{"formula": "CeZn3", "sg": "Pnma", "xc": "r²SCAN", "elastic stiffness constant C44 [GPa]": 22.7, "elastic stiffness constant C55 [GPa]": 32.5, "elastic stiffness constant C66 [GPa]": 32.3}
{"formula": "ZrTi2VGe2", "sg": "P4mm", "xc": "r²SCAN", "bulk resistivity at room temperature [μΩ-cm]": 52}
{"formula": "Na2MgHgF6", "sg": "R3", "case": "R3 chemical order, 50% hetero-pairs", "xc": "r²SCAN", "configurational energy relative to the ordered R3 structure containing 100% unlike pairs [meV per atom]": -0.674}
{"formula": "Ta2Se3S6", "sg": "P-1", "xc": "r2SCAN+rVV10", "E above hull [meV per atom]": 86, "atomization energy per atom [eV atom⁻¹]": 4.55, "mass density [g/cm3]": 4.68, "ΔEf with SOC [eV atom⁻¹]": -0.613}
{"formula": "MgZnIn4Ge2N8", "sg": "Pm", "xc": "r2SCANh", "calculated SOC-corrected band gap [eV]": 1.85, "decomposition energy ΔEd (compound minus competing phases) [meV per atom]": 18}
{"formula": "Cu2PSe4", "sg": "I-42m", "xc": "GGA-PBEsol", "calculated energy gap [eV]": 0.0}
{"formula": "La2NiI", "sg": "P6_3/mmc", "xc": "GGA-PBEsol", "magnetic moment [Bohr magnetons per atom]": 0.0}
{"formula": "SrCo2In5", "sg": "Immm", "xc": "r²SCAN", "plasma frequency ωp [eV]": 2.59, "root-mean-square Fermi velocity [×10⁵ m/s]": 4.53, "ρλ [×10⁻¹⁶ Ω m²]": 36.7, "lowest Drude plasma frequency [eV]": 1.73, "maximum Drude plasma frequency [eV]": 3.53, "ρ × λ (best axis) [×10⁻¹⁶ Ω m²]": 21.9}
{"formula": "Fr2Pt3S4", "sg": "Fmmm", "xc": "r2SCAN+rVV10", "average Bader charge of Fr [e]": 0.83, "average Bader charge of Pt [e]": 0.15, "average Bader charge of S [e]": -0.53}
{"formula": "diindium pentatelluride", "sg": "I4/m", "xc": "r2SCAN+rVV10", "modulus of elasticity in shear [GPa]": 16.6, "Young's modulus [GPa]": 39.6, "ν": 0.20, "mass density [g/cm3]": 5.97, "bulk modulus of elasticity [GPa]": 21.3, "elastic anisotropy index Aᵁ": 0.44}
{"formula": "Co3O4(100) [Fd-3m]/BaTiO3(100) [P4mm] heterojunction", "xc": "r2SCAN+rVV10 with HSE06 band edges", "band offset VBM(Co3O4) − VBM(BaTiO3) [eV]": -0.365, "band offset CBM(Co3O4) − CBM(BaTiO3) [eV]": -0.448}
{"formula": "sodium indate", "sg": "R-3m", "case": "carriers: electrons", "xc": "full matrix elements in PBEsol, on HSE06's bands", "μe from full e–ph matrix elements [cm2/V·s]": 230}
{"formula": "BaSrAsCl", "sg": "R3m", "xc": "r2SCAN+rVV10 shifted to the HSE06 gap", "refractive index n (λ → ∞)": 2.35, "electronic contribution to the dielectric constant": 5.51, "refractive index at 589 nm": 2.81, "Δn (long-wavelength limit)": 0.017, "refractive-index anisotropy at 589 nm": 0.122, "energy at which direct absorption first reaches 1 per micrometre [eV]": 1.96}
{"formula": "AgCu2Al", "sg": "P4mm", "case": "neutral Cu vacancy (8-fold site), 32-atom cell", "xc": "GGA-PBEsol", "electronic DOS in a window of about ±0.4 eV centered on the Fermi energy [states/eV per atom]": 0.285}
{"formula": "Ag6IrF12", "sg": "R-3", "xc": "r²SCAN", "local magnetic moment on Ag [μB]": 0.22, "local magnetic moment on Ir [μB]": 0.50}
{"formula": "NiAgSn2", "sg": "P-3m1", "case": "(10-10) surface, no spin", "xc": "r2SCAN+rVV10", "surface formation energy [J/m^2]": 1.2}
{"formula": "Pd2AuF6", "sg": "C2/m", "xc": "r2SCAN+rVV10", "in-plane me* [mₑ]": 5.7, "density-of-states mass of conduction electrons [mₑ]": 15, "CB effective density of states at 300 K [per cm³]": 1.5e+21, "energy separation to the next conduction band of the same spin [eV]": 0.16, "effective mass (holes) [mₑ]": 2.4, "hole effective mass parallel to the layers [mₑ]": 3.0}
{"formula": "Sr2AuZn", "sg": "Amm2", "xc": "SCAN", "calculated energy gap [eV]": 0.0}
{"formula": "SrCu2SiS4", "sg": "I-42m", "xc": "SG4", "electron effective mass [mₑ]": 0.25}
{"formula": "Cs2Na3LiAs2", "sg": "Pm", "case": "neutral vacant Cs site (site 2 of 2), simulation box of 32 atoms", "xc": "HSE", "calculated maximum gap around the Fermi energy [eV]": 0.660, "calculated gap between the highest occupied and lowest unoccupied levels [eV]": 0.126, "max. atomic spin moment ms [μB]": 0.220}
{"formula": "Pd2In3", "sg": "P-3m1", "xc": "r²SCAN", "slope of ω(P) for the highest-energy phonon [cm-1/GPa]": 3.8, "Grüneisen parameter of the highest-frequency mode": 2.23, "min. Grüneisen γ (modes ≥ 50 cm-1)": 1.6, "K0 [GPa]": 106}
{"formula": "Mg2TaPd8", "sg": "C2/m", "xc": "r²SCAN", "average volume of magnesium atoms by Bader partitioning [Å³]": 5.5, "average volume of tantalum atoms by Bader partitioning [Å³]": 12.9, "average volume of palladium atoms by Bader partitioning [Å³]": 18.1}
{"formula": "Sr2Pd3ZnSn4", "sg": "P-4m2", "xc": "r²SCAN", "average volume per atom [Å³/atom]": 23}
{"formula": "CsNp(PO4)2", "sg": "P-3", "case": "300 K", "xc": "r²SCAN", "third-order anharmonic force in classically sampled thermal configurations as a percent of the harmonic force": 15}
{"formula": "EuRuB", "sg": "P4/nmm", "xc": "r2SCAN+rVV10", "NN Ru–B separation [Å]": 2.10, "NN Eu–B separation [Å]": 3.06}
{"formula": "jadarite NaLiHSiB3O8", "xc": "r²SCAN", "modulus of elasticity in shear [GPa]": 37.7, "Young's modulus [GPa]": 92.8, "ν": 0.23, "mass density [g/cm3]": 2.47, "bulk modulus of elasticity [GPa]": 56.9, "elastic anisotropy index Aᵁ": 0.87}
{"formula": "ZnFeSb", "sg": "P4/nmm", "xc": "PBEsol+SOC", "electronic DOS in a window of about ±0.2 eV centered on the Fermi energy [states/eV per atom]": 0.716}
{"formula": "CaV2O4(110) slab", "sg": "C222_1", "case": "top layer O, then 2 V", "xc": "r2SCAN+U", "surface formation energy [J/m^2]": 1.4}
{"formula": "La2CrAl3", "sg": "R-3m", "xc": "r²SCAN", "magnetic moment [Bohr magnetons per atom]": 0.0}
{"formula": "SrCa2YPt", "sg": "P4/mmm", "xc": "r²SCAN", "density of electronic states at εF [per eV per atom]": 0.59}
{"formula": "Ti3TeO8", "sg": "P1", "case": "hole transport", "xc": "HSE06 + SOC", "remark": "The holes are so heavy that they may hop rather than move in bands, which the calculation assumes", "thermoelectric power (TEP) at 300 K with doping of 1e+18 per cubic centimetre [uV/K]": 742, "thermoelectric power (TEP) at 300 K with doping of 1e+19 per cubic centimetre [uV/K]": 544, "thermoelectric power (TEP) at 300 K with doping of 1e+20 per cubic centimetre [uV/K]": 345, "thermoelectric power (TEP) at 300 K with doping of 1e+21 per cubic centimetre [uV/K]": 146}
{"formula": "Sr3Au2Pb4", "sg": "C2/m", "xc": "optB88-vdW", "remark": "doubtful: this method may have relaxed the cell to another structure than the given one", "average volume per atom [Å³/atom]": 32}